Simulation summary

We ran DFT-HSE06 on B<sub>2</sub>Ga<sub>2</sub>O<sub>7</sub>Sr (R32) and found that its formation energy per atom is -2.4 eV/atom. We ran r²SCAN+U on MoO<sub>6</sub>Y<sub>3</sub> (R-3) (at a temperature of 600 K) and found that its median MFP of heat-carrying phonons is 46 nm, its v<sub>median</sub> of heat-carrying phonons is 3.2 km s⁻¹ and its median phonon lifetime (heat-carrying modes) is 13 ps.